DFT results

Calculations on ScPtAs (space group No. 189) with r2SCAN meta-GGA yield an ε_2^inter(0.5 eV) of 34, an ε_2^inter(0.75 eV) of 17, an ε_2^inter(1 eV) of 20, an ε_2^inter(1.25 eV) of 26, an ε_2^inter(1.5 eV) of 23 and an ε_2^inter(2 eV) of 19.